{"formula": "Al4SiSnTe2", "sg": "I-4, tetragonal", "xc": "PET-OMAD-S+D3(BJ) (machine-learned potential)", "conventional cell volume (16 atoms) [Å³]": 433.2}
{"formula": "RbSb", "sg": "P21/c, monoclinic", "xc": "DFT-PBEsol", "unit cell volume [Å³]": 659.0, "number of atoms in the cell": 16, "volume per atom [Å³]": 41.19}
{"formula": "Cd2HgS2Se", "sg": "Cm, monoclinic", "xc": "PBEsol+D3(BJ)", "cell volume [Å³]": 300.1, "number of formula units Z": 2, "volume per atom [Å³]": 25.01}
{"formula": "Cu2O4Pb", "sg": "I41/a, tetragonal", "xc": "DFT-r2SCAN", "unit cell volume [Å³]": 306.3, "number of atoms in the cell": 28}
{"formula": "Mg3S8Zn5", "sg": "R3m, rhombohedral", "xc": "DFT-r2SCAN", "unit cell volume (hexagonal axes) [Å³]": 991.0, "number of formula units Z": 3}
{"formula": "Hg4Se2SnTe3", "sg": "R-3m, rhombohedral", "xc": "PET-OMat-S (machine-learned potential)", "cell volume (hexagonal axes) [Å³]": 837.7, "number of formula units Z": 3}
{"formula": "Mg2NiP2", "sg": "Pmc21, orthorhombic", "xc": "r2SCAN+rVV10", "cell volume [Å³]": 158.8, "number of atoms in the cell": 10}
{"formula": "CaO6Ti2Zn", "sg": "P42/nmc, tetragonal", "xc": "DFT-r2SCAN", "cell volume (Z = 4) [Å³]": 419.6}
{"formula": "TiO2", "sg": "C2/m", "xc": "DFT-r2SCAN", "unit cell volume (48 atoms) [Å³]": 613.4}
{"formula": "Co2CsO8P2", "sg": "I222, orthorhombic", "xc": "DFT-r2SCAN", "volume of the unit cell (Z = 4) [Å³]": 1024, "volume per atom [Å³]": 19.69}
{"formula": "B5Re2ScW2", "sg": "Cmcm, orthorhombic", "xc": "DFT-r2SCAN", "conventional cell volume (Z = 4) [Å³]": 417.2, "volume per atom [Å³]": 10.43}
{"formula": "AlGaS2SrTe2", "sg": "Pnc2, orthorhombic", "xc": "optB88-vdW", "volume of the unit cell (Z = 2) [Å³]": 406.9, "volume per atom [Å³]": 29.06}
{"formula": "K2SbSe4Y", "sg": "P2/m, monoclinic", "xc": "r2SCAN+rVV10", "unit-cell volume [Å³]": 229.7, "number of atoms in the cell": 8, "volume per atom [Å³]": 28.71}
{"formula": "Ba2MnO6Ti", "sg": "Fm-3m, cubic", "xc": "HISS", "remark": "not the ground state", "cell volume (Z = 4) [Å³]": 479.2}
{"formula": "Au6Cu5", "sg": "Immm, orthorhombic", "xc": "DFT-r2SCAN", "unit cell volume [Å³]": 337.6, "number of atoms in the cell": 22, "volume per atom [Å³]": 15.34}
{"formula": "CuNiZr4", "sg": "P4/mmm, tetragonal", "xc": "DFT-HSE06", "unit cell volume [Å³]": 113.7, "number of formula units Z": 1}